Q: What does r2SCAN give for tetragonal CaAu₂InGa (P4/nmm)?
A: The interband ε2 at 0.5 eV is 97, the interband ε2 at 0.75 eV is 65, the interband ε2 at 1 eV is 37, the interband ε2 at 1.25 eV is 26, the interband ε2 at 1.5 eV is 22 and the interband ε2 at 2 eV is 14.